DFT results

formula; space group; case; theory; calculated bandgap energy [eV]
BaTe; Pm-3m; -; HSE06; 1.4
AlZn₂Mg₅SbTe₇; Pmm2; -; HSE06; 2.5
Hf5ZrO3; P31m; -; LDA (VWN); 0.0
TaCo2Ga; Fm-3m; -1.2% biaxial strain in the (001) plane; LDA; 0.0
AlBN₂; R3m; +1.5% uniaxial deformation along [0001]; N12-SX; 4.1
Hf₂N₂Se; P6₃/mmc; -; HSE06; 1.5
SnPbSe₂ (100) surface; P4/nmm; t_film = 8.5 Å; HSE03; 1.0
brannerite-type Ti₂ThO₆; -; -; HSE06; 4.7